compound  symmetry  theory  volume of the unit cell (Z = 2) [Å³]  volume per atom [Å³]
Y₂PdAs₂  P6₃mc  r2SCAN  220.3  22.03